Computed values

Compound, Space group, System, Functional, Remark, Result
Fe2Pd5Pt2, C2/m, -, r²SCAN, -, theoretical SOC-corrected band gap 0.00 eV
amorphous tantalum-oxygen (28.6 at.% Ta and 71.4 at.% O), -, -, r²SCAN+rVV10, a learned potential made the glass, electronic dielectric constant εel 4.37; total static dielectric constant 23.5
LiDyS2, R-3m, -, r²SCAN, -, G-modulus 31.5 GPa; tensile modulus 78.7 GPa; Poisson's ratio 0.25; theoretical density 4.76 g/cm^3; hydrostatic bulk modulus 50.5 GPa; AU 0.86
Cu2MnTiO6, Pn-3, -, "a learned potential, on a structure that the potential relaxed and DFT didn't", -, "volume of the MLFF-optimized structure without DFT optimization 9.45 A^3/atom; MLIP formation energy (MLIP-relaxed structure, no DFT relaxation) -1.753 eV per atom; MLIP energy above competing phases (MLIP-relaxed structure, no DFT relaxation) 86 meV atom⁻¹"
Mn2O(PO4), C2/c, -, r²SCAN+U, -, EFG Vzz (P) 2.32 ×10²¹ V/m²; EFG asymmetry (P) 0.47
Sr5N2Se2, C2/m, at 300 kelvin, r²SCAN+rVV10, -, 100 × F_cubic/F_harmonic at classical thermal displacements 18; four-phonon percentage of the total scattering rate of heat-carrying phonons 13; tunnelling contribution as a percentage of thermal conductivity 13
HfRu2B2, I4/mmm, at p = 4 GPa, r²SCAN, -, min. optical phonon freq. at Γ (imag. as negative) 124.6 cm⁻¹
Ta4BSe5, C2/m, -, r²SCAN, -, G-modulus 55.1 GPa; tensile modulus 133 GPa; Poisson's ratio 0.21; theoretical density 9.58 g/cm^3; hydrostatic bulk modulus 73.1 GPa; AU 0.50
SrCeO2I, Cmcm, -, r²SCAN+U, -, effective electron mass in the a direction 0.88 mₑ; me*[001] 0.88 mₑ; me*[010] 13 mₑ
RuGa2Al6, P-62m, -, LDA, -, electronic density of states near the Fermi level (within about 0.2 eV) 0.276 states/eV per atom
Ca4CoHf5Ti5TaO28, P1, -, r²SCAN+rVV10, -, formation energy -3.46 eV per atom
K3TiF6, P-1, -, r²SCAN+U, -, G-modulus 8.9 GPa; tensile modulus 24.6 GPa; Poisson's ratio 0.39; theoretical density 2.74 g/cm^3; hydrostatic bulk modulus 34.8 GPa; AU 7.3
SrIr6Si4, P-6m2, -, r²SCAN, -, DOS at the Fermi level 0.28 per eV per atom
Ba2IrCu, R3m, at 1 GPa, PET-OMAD-S (machine-learned potential), -, min. optical phonon freq. at Γ (imag. as negative) 73.68 cm⁻¹
ordered Sc0.25Ga0.75N, Cm, "C_N, position 2a, x/a = 0.31, y/b = 0, z/c = 0.3", r²SCAN with HSE06 band edges, -, N_unpaired (q = +3) 0.00; N_unpaired (q = 0) 1; N_unpaired (q = -1) 0.00
BaPd(010) [Cmcm] deposited on SrIn2O4(001) [Pnma], -, -, r²SCAN+rVV10, -, shortest film–substrate distance 2.56 Å; interface dipole -1.11 eV
Fe3Si, I4/mmm, -, r²SCAN, doubtful, highest zone-center phonon frequency of the computed cell 359.3 cm⁻¹
Pb2Mg2SSe3, P4mm, -, PET-OMAD-S (machine-learned potential), without LO-TO splitting, highest phonon wavenumber at q = 0 (without LO–TO splitting) 260 cm⁻¹
CeMgPt (0001) surface, P-62m, "Ce3Pt-terminated, with Mg3Pt2 beneath", r²SCAN, -, work function φ 2.89 eV
MoAs2, C2/m, "(20-1) surface, ending in As over As and Mo", r²SCAN, -, work function φ 5.07 eV
MgMnHf2O6 (10-11) surface, R3, -, r²SCAN+U, with the NH3 split, adsorption energy of NH3 at a cation site -1.64 eV
CaCrMnP2, I-4m2, -, HSE06, doubtful: it relaxed to a cell whose proportions differ from the given one's by over 8%, electronic density of states near the Fermi level (within about 0.2 eV) 0.358 states/eV per atom; electron spin polarization in an energy window around EF 1.13 %; maximum atom-resolved spin moment 3.803 μB
TaP, I4_1md, (001) in-plane biaxial strain of +1.6%, r²SCAN, -, min. optical phonon freq. at Γ (imag. as negative) 138.3 cm⁻¹
Ca2Pd3Ge, R-3m, (10-14) surface, r²SCAN, -, surface energy per unit area 1.05 J/m^2
ZnBi2O6, P-31m, -, vdW-DF2, doubtful: it includes the strain energy of another functional's geometry, formation energy -0.91 eV per atom
Sc3InGa2N6, P3m1, -, HSE06, -, theoretical minimum direct energy gap 2.147 eV
CaMgSi, Pnma, -, r²SCAN, -, formation energy -0.50 eV per atom
K3MnF6, P2_1/c, -, r²SCAN+U shifted to the HSE06 gap, -, RI at 589 nm (50° from the c axis) 1.41; refractive index for 589 nm light polarised parallel to the b-axis 1.45; refractive index at 589 nm for light polarized at 18° to a 1.46
amorphous As–Se (23 at.% As and 77 at.% Se), -, -, r²SCAN+rVV10, a learned potential made the glass, average As Born effective charge Z* 1.61 e; average Se Born effective charge Z* -0.48 e
RbTlFeBr4, P2_1, -, r²SCAN+U+rVV10, -, formation energy -1.19 eV per atom
amorphous N52Si48 at 2.539 g/cm³, -, -, r²SCAN with HSE06's shift, a learned potential made the glass; this method failed a lab check: refractive index, refractive index at 633 nm 2.218
In5P3S3, Cm, -, r²SCAN+rVV10, -, volume 26.0 A^3/atom